MoO2(HPO4)·H2O (P2_1/m, No. 11) | r2SCAN+rVV10 | electron density-of-states effective mass: 7.5 m_e | effective conduction band density of states (300 K): 5.2e+20 per cm³ | spacing of the two lowest CBs: 0.00 eV | hole effective mass: 4.7 m_e | valence-band density-of-states effective mass: 10 m_e | effective density of states in the valence band at 300 K: 8e+20 per cm³